We ran PBEsol on PbCuLi2 (F-43m, #216) (same cell size and shape as Li2CuSn) and found that its density of states within about 0.2 eV of the Fermi level is 0.243 states/eV per atom, its mean Fermi velocity is 10.51 10⁵ m/s, its shear modulus (Hill average) is 32.92 GPa, its Young's modulus (Hill average) is 85.13 GPa, its elastic constant C11 is 88.12 GPa and its elastic constant C12 is 58.71 GPa. We ran r²SCAN+U on FeNa2CsF6 (R-3, #148) and found that its density is 3.53 g/cm³ and its energy above competing phases is 56 meV/atom. We ran r2SCAN on Li4Ga3H16B (P2, #3) and found that its density is 1.58 g/cm³, its energy above competing phases is 22 meV/atom and its cohesive energy is 2.63 eV/atom. We ran r2SCAN on ZnPtRhMn (F-43m, #216) and found that its density is 12.40 g/cm³, its cohesive energy is 4.54 eV/atom and its states at Fermi level is 0.367 per eV per atom. We ran PET-MAD-S 1.6 (machine-learned potential) on GaAlN2 (R-3m) and found that its elastic constant C44 is 147.1 GPa, its Poisson's ratio (Hill average) is 0.223, its longitudinal speed of sound in a polycrystal is 9.086 km/s, its transverse speed of sound in a polycrystal is 5.428 km/s and its elastic Debye temperature is 866.2 K. We ran GW (G₀W₀@r²SCAN) on Cd2TeI2 (I-4m2, #119) (start: r²SCAN) and found that its calculated band gap is 2.96 eV. When A15 AuNb3 is calculated with revPBE, the density of states within about 0.2 eV of the Fermi level is 1.439 states/eV per atom. We ran r²SCAN+D4 on Pt2C2O2Cl3 (P1, #1) (spin polarization neglected) and found that its density is 5.01 g/cm³. We ran r2SCAN on In3Rh2La (P6/mmm, #191) and found that its largest atomic moment is 0.06 μB, its magnetisation is 0.02 T, its size of the spin polarisation at Fermi level is 9 % and its lead of parallel spins over the best other order is 0.7 meV per magnetic atom. We ran r2SCAN on Th3Pd5 (P-62m) and found that its net magnetic moment is 0.00 μB/atom. We ran PBEsol on TaAl3 (tantalum trialuminide) (Cmmm, #65) (same cell size and shape as TaW3) and found that its density of states within about 0.2 eV of the Fermi level is 0.457 states/eV per atom and its mean Fermi velocity is 6.719 10⁵ m/s. When Sn3Hg2S8 (C2/m, #12) is calculated with r²SCAN+rVV10, the volume is 23.1 Å³/atom. When TiSiC2 (P3m1, #156) is calculated with PET-OMAD-S (machine-learned potential), the shear modulus (Hill average) is 79.00 GPa, the Young's modulus (Hill average) is 206.7 GPa, the elastic constant C11 is 323.1 GPa, the elastic constant C12 is 109.5 GPa, the elastic constant C13 is 131.7 GPa and the elastic constant C33 is 235.8 GPa. When an atomically thin sheet of HfSSe (P2/m, #10) (3 ML) is calculated with PET-OMAD-S+D3(BJ) (machine-learned potential), the cleavage energy is 0.73 J/m2. We ran a calculation of effective masses (r²SCAN on HSE06's structure, without spin-orbit coupling) on Cd2P3Cl (C2/c, #15) and found that its mean hole mass is 0.60 mₑ, its density-of-states mass of the electrons is 0.61 mₑ, its electron mass in the lightest direction is 0.31 mₑ, its electron mass in the heaviest direction is 0.54 mₑ, its electrons' distance to the next band at their edge is 1.29 eV and its density-of-states mass of the holes is 0.91 mₑ. We ran PBEsol on InScN2 (P-4m2, #115) (+1% biaxial strain parallel to (001)) and found that its shear modulus (Hill average) is 44.27 GPa, its Young's modulus (Hill average) is 119.9 GPa, its elastic constant C11 is 227.4 GPa, its elastic constant C12 is 78.09 GPa and its elastic constant C13 is 120.6 GPa. We ran r2SCAN on Cu2BeAl (Fm-3m) and found that its net magnetic moment is 0.00 μB/atom. We ran HSE06 on GaTl3F6 (P21/c, #14) and found that its calculated band gap is 4.75 eV. When RbBe2F5 (P321) is calculated with HSE06, on the structure from r²SCAN, of the electrons alone, the refractive index in HSE06 is 1.336 and the birefringence in HSE06 is 0.009. Measurements on RbBe2F5 (phase not stated) find a refractive index of 1.332 (mean index). We ran r2SCAN on YTi2CoH6 (Amm2) and found that its calculated band gap is 0.00 eV. We ran HSE06 on GaCuGe2P4 (I-42m, #121) and found that its calculated band gap is 0.70 eV. We ran r2SCAN on K2HAsO4 (P21, #4) and found that its shear modulus is 16 GPa and its Young's modulus is 42 GPa. When CoScTaO5 (Cmc21) is calculated with PBE, the net magnetic moment is 0.00 μB/atom. We ran r²SCAN+rVV10 on KSmZrO4 (Pc) and found that its bulk modulus is 65 GPa. We ran r2SCAN on Y2ReOs2Al (C2/m) and found that its density is 11.70 g/cm³, its energy above competing phases is 36 meV/atom, its cohesive energy is 6.33 eV/atom and its states at Fermi level is 0.64 per eV per atom. We ran r²SCAN+rVV10 on SnCaRb2Po4 (Cmc21, #36) and found that its net magnetic moment is 0.00 μB/atom. When Mn2Cu3O4F2 (C2/m, #12) is calculated with r2SCAN, the formation energy is -1.47 eV/atom. When NpGd2O6 (Immm, #71) is calculated with r2SCAN, the calculated least direct gap is 0.78 eV. We ran G₀W₀@r²SCAN on defect chalcopyrite Al2HgTe4 (start: r²SCAN) and found that its least direct gap by G0W0 from r2SCAN is 2.30 eV and its excess of the least direct gap over the band gap by G0W0 from r2SCAN is 0.00 eV. We ran r2SCAN on Al5WTi2 (P4/mmm, #123) and found that its bulk modulus is 134 GPa. We ran PBEsol on cubic perovskite lithium barium fluoride (under 2 GPa) and found that its volume is 12.1 Å³/atom. When Zn2LiBO4 (Pnma, #62) is calculated with G₀W₀@r²SCAN, the least direct gap by G0W0 from r2SCAN is 5.76 eV and the excess of the least direct gap over the band gap by G0W0 from r2SCAN is 0.02 eV.